Calculated properties

Task: estimate the r2SCAN+D3(BJ) result for a sheet of PtS2 in R-3m (2 layers).
Answer: surface ionization potential (IP) 6.2 eV

Task: estimate the HSE06 result for Sr2AcPaN4 in P2/m.
Answer: computed band gap 1.5 eV

Task: estimate the r2SCAN+rVV10 result for PbIBr in Pnma.
Answer: EFG Vzz (Pb) 6.25 ×10²¹ V/m², ηQ(Pb) 0.05, EFG Vzz (I) -25.5 ×10²¹ V/m², ηQ(I) 0.08, absolute value of the nuclear quadrupole coupling constant of iodine 424 MHz and I NQR frequency ν_NQR (highest line) 127 MHz

Task: estimate the r2SCAN result for non-crystalline cobalt-iron-boron (52 at.% Co, 33 at.% Fe and 15 at.% B) (remark: a learned potential made the glass; this method failed its lab check).
Answer: κ_lat at T = 300 K 0.98 W/(m·K)

Q: What does r2SCAN give for ScHf6N8 in Fm-3m?
A: The ħω_p is 5.43 eV, the Fermi-surface rms average of vF is 10.1 ×10⁵ m/s and the bulk resistivity × electron mean free path is 17.6 ×10⁻¹⁶ Ω m².

Q: What does r2SCAN+U shifted to the HSE06 gap give for Mn2FeAlO6 in P1?
A: The refractive index n at 36° from [010] (λ = 589 nm) is 2.46, the RI at 589 nm (44° from the c axis) is 2.63 and the refractive index n at 18° from [100] (λ = 589 nm) is 2.96.

Task: estimate the HSE06 result for Ra2CrUO6 in Fm-3m.
Answer: computed band gap 3.9 eV

Q: What does r2SCAN give for Al5As3S3 in Pmm2?
A: The K0 is 52 GPa.

Q: What does r2SCAN give for Mn2NiCuN in P4/mmm?
A: The product of resistivity and electron mean free path along the least favourable axis is 85.1 ×10⁻¹⁶ Ω m².

Q: What does r2SCAN+rVV10 give for Cs2HgGaI3 in Immm?
A: The atomic volume is 44 Å³/atom.

Q: What does r2SCAN give for MgZrN2(100) surface in I41/amd (top layer MgZrN2, then MgZrN2, from the bulk band edges)?
A: The surface ionization potential (IP) is 4.2 eV.

Q: What does r2SCAN give for La8RuZn2 in C2/m?
A: The EFG Vzz (Ru) is 12.4 ×10²¹ V/m², the ηQ(Ru) is 0.87, the absolute value of the nuclear quadrupole coupling constant of ruthenium is 138 MHz, the Ru NQR frequency ν_NQR (highest line) is 37.3 MHz, the EFG Vzz (Zn) is 2.52 ×10²¹ V/m² and the ηQ(Zn) is 0.48.

Q: What does r2SCAN give for AgInSnS4 in Imma?
A: The ρ_calc is 4.92 g/cm^3, the signed distance to the hull of all other phases (positive above) is -22 meV/atom and the cohesive energy per atom is 3.47 eV/atom.
Measurements on AgInSnS4 (spinel, Fd-3m) find a density of 4.923 g/cm³ (X-ray density).

Q: What does r2SCAN give for CaZrO3 (calcium zirconium oxide) in R-3?
A: The lattice mismatch strain on GaN(0001) (best symmetry-preserving match) is 1.2 %, the minimum matching area on GaN(0001) within 2% lattice mismatch is 26 Å², the misfit strain for the best simple symmetry-preserving match to GaN(0001) is 1.2 % and the lattice mismatch strain with the GaN(0001) substrate at the best simple match is 1.2 %.

Q: What does r2SCAN with HSE06 band edges give for the Sr_Y defect in SrY2O4 (strontium yttrium oxide) in Cmcm (growth conditions giving the lowest defect formation energy) (remark: further charges may be stable)?
A: The E_form at the VBM (q = +1) is 1.88 eV, the E_form at the VBM (q = 0) is 1.47 eV and the E_form at the VBM (q = -1) is 2.55 eV.

Q: What does r2SCAN give for Sr2MgN2 in Ibam?
A: The energy above the convex hull is 70 meV/atom, the cohesive energy per atom is 3.68 eV/atom and the ρ_calc is 4.43 g/cm^3.